Computed values

P41212 SiO2(001) on Fm-3m Ni(100) was studied in r2SCAN+rVV10 (remark: this method missed its lab check), where its film's through-thickness static dielectric constant κ equals 3.86.
Within r2SCAN+rVV10, trigonal La2O3 (0001) on fcc Pt (100) (remark: this method missed its lab check) is found to have a film's through-thickness static dielectric constant κ of 25.3.
Within r2SCAN+rVV10, orthorhombic LaYO3 (100) on cubic VN (100) (remark: this method missed its lab check) is found to have a film's through-thickness static dielectric constant κ of 27.3.
trigonal Si3N4 (10-10) on fluorite-type NiSi2 (110), which rearranged was studied in r2SCAN+rVV10 (remark: this method missed its lab check), where its film's through-thickness static dielectric constant κ equals 7.84.